First-principles data

1. FeEuTeO$_{6}$ (space group P-31c, No. 163): r²SCAN+U phonon entropy S$_{ph}$(50 K) 12.6 J/(mol K), phonon entropy S$_{ph}$(100 K) 44.1 J/(mol K), phonon entropy S$_{ph}$(200 K) 113.4 J/(mol K), phonon entropy S$_{ph}$(298 K) 174.6 J/(mol K), phonon entropy S$_{ph}$(600 K) 309.6 J/(mol K), phonon entropy S$_{ph}$(1000 K) 418.5 J/(mol K)
2. BaAgScSe3 (space group P21/m): r²SCAN+rVV10 phonon entropy S$_{ph}$(50 K) 35.4 J/(mol K), phonon entropy S$_{ph}$(100 K) 96.6 J/(mol K), phonon entropy S$_{ph}$(200 K) 184.8 J/(mol K), phonon entropy S$_{ph}$(298 K) 241.2 J/(mol K), phonon entropy S$_{ph}$(600 K) 343.8 J/(mol K), phonon entropy S$_{ph}$(1000 K) 420.0 J/(mol K)
3. Ba$_{3}$V$_{2}$O$_{18}$P$_{4}$ (space group P-1, No. 2): DFT-r2SCAN phonon entropy S$_{ph}$(50 K) 54 J/(mol K), phonon entropy S$_{ph}$(100 K) 159 J/(mol K), phonon entropy S$_{ph}$(200 K) 356 J/(mol K), phonon entropy S$_{ph}$(298 K) 521 J/(mol K), phonon entropy S$_{ph}$(600 K) 891 J/(mol K), phonon entropy S$_{ph}$(1000 K) 1204 J/(mol K)
4. B2 ruthenium monosilicide (RuSi): DFT-r2SCAN phonon entropy S$_{ph}$(50 K) 1.6 J/(mol K), phonon entropy S$_{ph}$(100 K) 9.6 J/(mol K), phonon entropy S$_{ph}$(200 K) 30.0 J/(mol K), phonon entropy S$_{ph}$(298 K) 46.4 J/(mol K), phonon entropy S$_{ph}$(600 K) 79.0 J/(mol K), phonon entropy S$_{ph}$(1000 K) 104.0 J/(mol K)
5. Bi$_{2}$MgYbK$_{2}$ (space group P-4m2, No. 115): r²SCAN+rVV10 phonon entropy S$_{ph}$(50 K) 56.4 J/(mol K), phonon entropy S$_{ph}$(100 K) 130.2 J/(mol K), phonon entropy S$_{ph}$(200 K) 223.8 J/(mol K), phonon entropy S$_{ph}$(298 K) 281.4 J/(mol K), phonon entropy S$_{ph}$(600 K) 385.2 J/(mol K), phonon entropy S$_{ph}$(1000 K) 461.4 J/(mol K)
6. TaCu$_{2}$AgSe$_{4}$ (space group P-42m, No. 111): r²SCAN+rVV10 phonon entropy S$_{ph}$(50 K) 47.2 J/(mol K), phonon entropy S$_{ph}$(100 K) 119.2 J/(mol K), phonon entropy S$_{ph}$(200 K) 230.4 J/(mol K), phonon entropy S$_{ph}$(298 K) 304.0 J/(mol K), phonon entropy S$_{ph}$(600 K) 439.2 J/(mol K), phonon entropy S$_{ph}$(1000 K) 540.8 J/(mol K)
7. Sn$_{2}$ZnBeAs$_{4}$ (space group I-42m, No. 121): DFT-r2SCAN phonon entropy S$_{ph}$(50 K) 31.2 J/(mol K), phonon entropy S$_{ph}$(100 K) 90.4 J/(mol K), phonon entropy S$_{ph}$(200 K) 189.6 J/(mol K), phonon entropy S$_{ph}$(298 K) 259.2 J/(mol K), phonon entropy S$_{ph}$(600 K) 391.2 J/(mol K), phonon entropy S$_{ph}$(1000 K) 492.0 J/(mol K)
8. V$_{2}$CoBaNa$_{2}$O$_{8}$ (space group P-3, No. 147): r²SCAN+U phonon entropy S$_{ph}$(50 K) 29 J/(mol K), phonon entropy S$_{ph}$(100 K) 97 J/(mol K), phonon entropy S$_{ph}$(200 K) 225 J/(mol K), phonon entropy S$_{ph}$(298 K) 326 J/(mol K), phonon entropy S$_{ph}$(600 K) 536 J/(mol K), phonon entropy S$_{ph}$(1000 K) 706 J/(mol K)
9. AlAgSiSe$_{4}$ (space group I-4, No. 82): r²SCAN+rVV10 phonon entropy S$_{ph}$(50 K) 37.8 J/(mol K), phonon entropy S$_{ph}$(100 K) 93.8 J/(mol K), phonon entropy S$_{ph}$(200 K) 179.9 J/(mol K), phonon entropy S$_{ph}$(298 K) 240.8 J/(mol K), phonon entropy S$_{ph}$(600 K) 356.3 J/(mol K), phonon entropy S$_{ph}$(1000 K) 444.5 J/(mol K)
10. RuSrBa$_{2}$O$_{6}$ (space group I4/m, No. 87): DFT-r2SCAN phonon entropy S$_{ph}$(50 K) 35 J/(mol K), phonon entropy S$_{ph}$(100 K) 95 J/(mol K), phonon entropy S$_{ph}$(200 K) 197 J/(mol K), phonon entropy S$_{ph}$(298 K) 275 J/(mol K), phonon entropy S$_{ph}$(600 K) 433 J/(mol K), phonon entropy S$_{ph}$(1000 K) 557 J/(mol K)
11. ordered SnTe$_{0.5}$Se$_{1.5}$ (space group Pm, No. 6): r²SCAN+rVV10 phonon entropy S$_{ph}$(50 K) 19.5 J/(mol K), phonon entropy S$_{ph}$(100 K) 50.1 J/(mol K), phonon entropy S$_{ph}$(200 K) 94.5 J/(mol K), phonon entropy S$_{ph}$(298 K) 123.0 J/(mol K), phonon entropy S$_{ph}$(600 K) 174.3 J/(mol K), phonon entropy S$_{ph}$(1000 K) 212.1 J/(mol K)
12. gamma-Ni$_{3}$Mo: DFT-r2SCAN phonon entropy S$_{ph}$(50 K) 4.8 J/(mol K), phonon entropy S$_{ph}$(100 K) 26.8 J/(mol K), phonon entropy S$_{ph}$(200 K) 74.8 J/(mol K), phonon entropy S$_{ph}$(298 K) 110.0 J/(mol K), phonon entropy S$_{ph}$(600 K) 176.4 J/(mol K), phonon entropy S$_{ph}$(1000 K) 226.8 J/(mol K)
13. RhLiRb$_{2}$Br$_{6}$ (space group P-3m1, No. 164): r²SCAN+rVV10 phonon entropy S$_{ph}$(50 K) 91 J/(mol K), phonon entropy S$_{ph}$(100 K) 201 J/(mol K), phonon entropy S$_{ph}$(200 K) 348 J/(mol K), phonon entropy S$_{ph}$(298 K) 442 J/(mol K), phonon entropy S$_{ph}$(600 K) 613 J/(mol K), phonon entropy S$_{ph}$(1000 K) 739 J/(mol K)
14. H$_{3}$O$_{5}$LiS (space group Pna2$_{1}$, No. 33): DFT-r2SCAN phonon entropy S$_{ph}$(50 K) 12 J/(mol K), phonon entropy S$_{ph}$(100 K) 38 J/(mol K), phonon entropy S$_{ph}$(200 K) 89 J/(mol K), phonon entropy S$_{ph}$(298 K) 134 J/(mol K), phonon entropy S$_{ph}$(600 K) 242 J/(mol K), phonon entropy S$_{ph}$(1000 K) 343 J/(mol K)
15. LaYO2Te (space group I4mm): DFT-r2SCAN phonon entropy S$_{ph}$(50 K) 18.5 J/(mol K), phonon entropy S$_{ph}$(100 K) 52.0 J/(mol K), phonon entropy S$_{ph}$(200 K) 107.0 J/(mol K), phonon entropy S$_{ph}$(298 K) 148.5 J/(mol K), phonon entropy S$_{ph}$(600 K) 229.0 J/(mol K), phonon entropy S$_{ph}$(1000 K) 291.5 J/(mol K)
16. ScAgBa$_{2}$O$_{4}$ (space group P4/mmm, No. 123): DFT-r2SCAN phonon entropy S$_{ph}$(50 K) 27.2 J/(mol K), phonon entropy S$_{ph}$(100 K) 80.0 J/(mol K), phonon entropy S$_{ph}$(200 K) 167.2 J/(mol K), phonon entropy S$_{ph}$(298 K) 231.2 J/(mol K), phonon entropy S$_{ph}$(600 K) 359.2 J/(mol K), phonon entropy S$_{ph}$(1000 K) 458.4 J/(mol K)
17. rhombohedral SrHf(BO₃)₂ (space group R3̄, No. 148): DFT-r2SCAN phonon entropy S$_{ph}$(50 K) 15 J/(mol K), phonon entropy S$_{ph}$(100 K) 50 J/(mol K), phonon entropy S$_{ph}$(200 K) 120 J/(mol K), phonon entropy S$_{ph}$(298 K) 178 J/(mol K), phonon entropy S$_{ph}$(600 K) 310 J/(mol K), phonon entropy S$_{ph}$(1000 K) 424 J/(mol K)
18. TlHCO2 (space group Pnna): DFT-r2SCAN phonon entropy S$_{ph}$(50 K) 31.5 J/(mol K), phonon entropy S$_{ph}$(100 K) 65.5 J/(mol K), phonon entropy S$_{ph}$(200 K) 111.5 J/(mol K), phonon entropy S$_{ph}$(298 K) 141.0 J/(mol K), phonon entropy S$_{ph}$(600 K) 201.5 J/(mol K), phonon entropy S$_{ph}$(1000 K) 254.0 J/(mol K)
19. Au$_{3}$RbSe$_{2}$ (space group P-3m1, No. 164): r²SCAN+rVV10 phonon entropy S$_{ph}$(50 K) 84.6 J/(mol K), phonon entropy S$_{ph}$(100 K) 159.0 J/(mol K), phonon entropy S$_{ph}$(200 K) 250.8 J/(mol K), phonon entropy S$_{ph}$(298 K) 308.4 J/(mol K), phonon entropy S$_{ph}$(600 K) 411.6 J/(mol K), phonon entropy S$_{ph}$(1000 K) 487.2 J/(mol K)
20. VNiMg$_{30}$O$_{32}$ (space group P4/mmm, No. 123): r²SCAN+U phonon entropy S$_{ph}$(50 K) 6 J/(mol K), phonon entropy S$_{ph}$(100 K) 90 J/(mol K), phonon entropy S$_{ph}$(200 K) 467 J/(mol K), phonon entropy S$_{ph}$(298 K) 870 J/(mol K), phonon entropy S$_{ph}$(600 K) 1818 J/(mol K), phonon entropy S$_{ph}$(1000 K) 2592 J/(mol K)
21. SnGe$_{2}$As$_{3}$ (space group C2/m, No. 12): r²SCAN+rVV10 phonon entropy S$_{ph}$(50 K) 29.4 J/(mol K), phonon entropy S$_{ph}$(100 K) 78.6 J/(mol K), phonon entropy S$_{ph}$(200 K) 158.4 J/(mol K), phonon entropy S$_{ph}$(298 K) 212.4 J/(mol K), phonon entropy S$_{ph}$(600 K) 313.8 J/(mol K), phonon entropy S$_{ph}$(1000 K) 389.4 J/(mol K)
22. Li2CaSiO4 (space group I-42m): DFT-r2SCAN phonon entropy S$_{ph}$(50 K) 3.2 J/(mol K), phonon entropy S$_{ph}$(100 K) 20.8 J/(mol K), phonon entropy S$_{ph}$(200 K) 69.6 J/(mol K), phonon entropy S$_{ph}$(298 K) 117.6 J/(mol K), phonon entropy S$_{ph}$(600 K) 229.6 J/(mol K), phonon entropy S$_{ph}$(1000 K) 324.0 J/(mol K)
23. tungsten (W) (space group Pm-3n, No. 223): DFT-r2SCAN phonon entropy S$_{ph}$(50 K) 2.6 J/(mol K), phonon entropy S$_{ph}$(100 K) 10.7 J/(mol K), phonon entropy S$_{ph}$(200 K) 24.5 J/(mol K), phonon entropy S$_{ph}$(298 K) 33.8 J/(mol K), phonon entropy S$_{ph}$(600 K) 50.8 J/(mol K), phonon entropy S$_{ph}$(1000 K) 63.4 J/(mol K) [lab value: W (Na type (bcc), Im-3m): standard entropy 7.8 cal/(mol K) (298 K)]
24. CdSeO4·H2O (space group P21/c): DFT-r2SCAN phonon entropy S$_{ph}$(50 K) 18.9 J/(mol K), phonon entropy S$_{ph}$(100 K) 54.0 J/(mol K), phonon entropy S$_{ph}$(200 K) 117.9 J/(mol K), phonon entropy S$_{ph}$(298 K) 169.2 J/(mol K), phonon entropy S$_{ph}$(600 K) 283.5 J/(mol K), phonon entropy S$_{ph}$(1000 K) 380.7 J/(mol K)